DFT results

At the PBEsol with the coupling to phonons level, ThGeSe (I4/mmm, tetragonal) shows a Sommerfeld coefficient γ of 2.48 mJ/(mol K²).